Computed values

r2SCAN gives the 121Sb Mössbauer spectrum of Sr2YSbO6 (space group Fm-3m) a Sb Mössbauer isomer shift with respect to InSb of 8.79 mm/s and a quadrupole coupling eQV_zz at the Sb site of 0.00 mm/s.
r2SCAN gives Ni5Ge3 (space group C2/c) a C11 of 274 GPa, a C12 of 121 GPa, a C13 of 127 GPa, a C22 of 300 GPa, a C23 of 127 GPa and a C33 of 273 GPa.